DFT results

[r2SCAN+rVV10] CsPuSnSe3 (space group P21/m, no. 11), 119Sn Mössbauer effect: isomer shift against CaSnO3 or SnO2 (Sn) = 2.85 mm/s, quadrupole splitting (Sn) = 0.98 mm/s, field gradient Vzz (Sn) = -11.8 ×10²¹ V/m², field gradient's asymmetry (Sn) = 0.16
[HISS] V5W3Pd4 (space group I4mm, no. 107), ordered I4mm structure with 67% unlike-atom pairs: density of states within about 0.4 eV of the Fermi level = 0.472 states/eV per atom
[DFT (r2SCAN)] Ba2PdAl3 (space group P63/mmc, no. 194): resistivity times mean free path along worst axis = 20.9 ×10⁻¹⁶ Ω m²
[DFT (r2SCAN)] Ca2Cu5N3 (space group Pmm2, no. 25): formation energy = -0.35 eV per atom